Crystal; Space group; Case; Theory; Result
σ-Ni2P2O7; P21/c; -; r²SCAN+U; "isochoric heat capacity (50 K) 22 J/(mol K); isochoric heat capacity (100 K) 69 J/(mol K); isochoric heat capacity (200 K) 139 J/(mol K); isochoric heat capacity (298 K) 179 J/(mol K); isochoric heat capacity (600 K) 236 J/(mol K); isochoric heat capacity (1000 K) 258 J/(mol K)"
monoclinic Al3ZnHf3; C2/m; -; r2SCAN; "energy above hull 73 meV/atom; cohesive energy 4.87 eV/atom; states at Fermi level 0.46 per eV per atom; unenhanced Sommerfeld coefficient 7.56 mJ/(mol K²); density 8.95 g/cm³; formation energy with spin-orbit coupling -0.391 eV/atom"
cubic Sr4H3F5; P-43m; -; r2SCAN; "mean linear thermal expansion coefficient at 300 K 16.05 10⁻⁶/K; mean Grüneisen parameter at 300 K 1.485; heat capacity at constant pressure at 300 K 232.4 J/(mol K); entropy at 298.15 K 274.1 J/(mol K)"
trigonal Rh2La3; P-3m1; -; r2SCAN; "energy above hull 40 meV/atom; cohesive energy 5.20 eV/atom; states at Fermi level 0.78 per eV per atom; unenhanced Sommerfeld coefficient 9.20 mJ/(mol K²); density 7.07 g/cm³"
Y2Cu2O2TeS; P4mm; -; r2SCAN; "vibrational entropy (50 K) 32.8 J/(mol K); vibrational entropy (100 K) 92.0 J/(mol K); vibrational entropy (200 K) 186.4 J/(mol K); vibrational entropy (298 K) 253.6 J/(mol K); vibrational entropy (600 K) 384.0 J/(mol K); vibrational entropy (1000 K) 484.0 J/(mol K)"
ZrMo2B4; Immm; -; r2SCAN; "energy above hull 76 meV/atom; cohesive energy 6.64 eV/atom; states at Fermi level 0.35 per eV per atom; unenhanced Sommerfeld coefficient 5.74 mJ/(mol K²); density 7.55 g/cm³"
rhombohedral HgNa4P2; R-3m; -; r²SCAN+rVV10; "isochoric heat capacity (50 K) 58.8 J/(mol K); isochoric heat capacity (100 K) 115.5 J/(mol K); isochoric heat capacity (200 K) 154.0 J/(mol K); isochoric heat capacity (298 K) 164.5 J/(mol K); isochoric heat capacity (600 K) 172.2 J/(mol K); isochoric heat capacity (1000 K) 173.6 J/(mol K)"
tetragonal Au3SrSi; I4mm; -; r2SCAN; "energy above hull 19 meV/atom; cohesive energy 3.93 eV/atom; states at Fermi level 0.36 per eV per atom; unenhanced Sommerfeld coefficient 4.20 mJ/(mol K²); density 11.01 g/cm³; formation energy with spin-orbit coupling -0.599 eV/atom"
rhombohedral AgCo3Ru; R3m; -; PBEsol+DMFT; electronic heat capacity coefficient γ 69.70 mJ/(mol K²)
rhombohedral Al6Ga9Tl2Sr6Ge31; R3; element: Sr; a learned potential, harmonic, on a structure that the potential relaxed and DFT didn't; "ratio of the lowest phonon gap's upper edge to its lower (1 if there is no gap) by a learned potential 1.2; zero-point energy by a learned potential 29.5 meV per atom; vibrational entropy at 298 K by a learned potential 2057 J/(mol K); mean frequency of Sr's vibrations by a learned potential 45 cm⁻¹; root-mean-square displacement of Sr along one axis at 298 K by a learned potential 0.305 Å"
tetragonal AlAu2Ti; P4/mmm; (110) slab, film 8.6 angstroms in thickness; PBEsol+DMFT; electronic heat capacity coefficient γ 24.436 mJ/(mol K²)
PrNiO3; R-3c; -; r²SCAN+U; "energy above hull 0.0 meV/atom; states at Fermi level 0.13 per eV per atom; unenhanced Sommerfeld coefficient 1.50 mJ/(mol K²); density 7.34 g/cm³; net moment without 4f moments 1 μB per formula unit"